DFT results

[r2SCAN+rVV10 shifted to the HSE06 gap] C16H34Cu2N8O2PtS4 [No. 2]: principal refractive index at 589 nm (35° from b) = 1.68, refractive index at 589 nm at 49° to the c axis = 1.88, real part of the refractive index at 589 nm with the electric field 26° off the a axis = 1.90
[r2SCAN] SrLaAgAu [No. 38]: stiffness matrix element C44 = 14.1 GPa, stiffness matrix element C55 = 20.0 GPa, stiffness matrix element C66 = 20.1 GPa
[r2SCAN] BaGa(BO3)F2 [No. 176] (remark: without LO-TO splitting): ω_max(Γ) = 1282 cm^-1
[r2SCAN with HSE06 band edges] ordered Mg0.75Zn0.25O [No. 8], magnesium-site cobalt (CoMg), site at 0.25 0 0.92, multiplicity 2, Wyckoff letter a: unpaired electron number in the q = +2 state = 5, unpaired electron number in the q = +1 state = 4, unpaired electron number in the q = 0 state = 3
[r2SCAN+rVV10 with HSE06 band edges] PdGeO4 [C2/m], interstitial O, in equilibrium with the phases into which the crystal would decompose: ΔEf(q = 0) with the Fermi energy at the VBM = 2.08 eV, ΔEf(q = -1) with the Fermi energy at the VBM = 5.44 eV
[r2SCAN] AlSeF7 [P1], no spin: crystal density = 2.86 g/cm^3, cohesive energy of the solid = 4.04 eV per atom
[r2SCAN] spinel MgRh2O4, (111) face, top layer half a layer of Rh, then Mg: work function Φ = 3.50 eV
[r2SCAN's bands fitted to HSE06's (with spin-orbit coupling)] 1T-stannic selenide [No. 164], temperature: 300, bands: hse06, doping: 19: signed HSE06+SOC energy gap of the underlying bands (negative = overlap) = 1.07 eV
[r2SCAN with HSE06 band edges] Ga2O3 [Pbcn], Zn on Ga's site: (1-/0) charge transition level above the VBM = 1.49 eV, (1-/0) charge transition level below the CBM = 2.81 eV; vs lab value: Ga2O3 (β, C2/m): defect level above the valence band = 0.79 eV (film, for Zn, deep acceptor, Zn on Ga site, Mg-Zn co-doped, optical absorption)
[r2SCAN+rVV10] amorphous Sb22As20S32Se26 (remark: a learned potential made the glass): electronic dielectric constant = 9.01, zero-frequency dielectric constant = 23.0
[r2SCAN+rVV10 shifted to the HSE06 gap] KBrF [No. 139]: calculated energy difference ΔE (absorption onset minus band gap) = 1.47 eV, photon energy at which the direct absorption coefficient reaches 10 μm⁻¹ = 4.73 eV, direct absorption coefficient at 589 nm = 0.00 per μm
[r2SCAN+U] Ni2FeTaO6 [No. 146], for T = 300 K: a-axis lattice thermal conductivity = 8.2 W/m-K, κ_lat (b axis) = 8.2 W/m-K, lattice thermal conductivity along the c axis = 8.2 W/m-K
[r2SCAN] LaY4Pd5 [P4/mmm]: CIE L* = 75, a* coordinate in CIELAB color space = 5, b* coordinate in CIELAB colour space = 12, chroma in the CIE L*a*b* colour space = 12
[r2SCAN] TiTa2Nb2B6 [Cmmm]: stiffness matrix element C11 = 595 GPa, stiffness matrix element C12 = 116 GPa, stiffness matrix element C13 = 157 GPa, stiffness matrix element C22 = 582 GPa, stiffness matrix element C23 = 152 GPa, stiffness matrix element C33 = 503 GPa
[r2SCAN] Ta3Pt4 [No. 139]: unscreened Drude plasma energy = 4.21 eV, lowest of the three principal unscreened plasma energies = 2.81 eV, lowest plasmon energy = 15.55 eV, percentage of solar radiation absorbed by an opaque slab = 47 %, daylight transmission at 10 nm thickness = 21 %, spectral extent of optical hyperbolicity = 0.00 eV
[r2SCAN+U] Mg2VF6 [No. 136], for T = 600 K: lattice component of thermal conductivity (κl) = 6.7 W/m-K, lattice thermal conductivity κ_pure of isotopically pure material = 6.7 W/m-K, phonon thermal conductivity for a grain size of 100 nm = 5.7 W/m-K, phonon thermal diffusivity = 1.9 mm²/s, constant-volume heat capacity = 3.44 MJ/(m³ K), specific-heat-weighted anharmonic phonon linewidth in percent of frequency = 3.1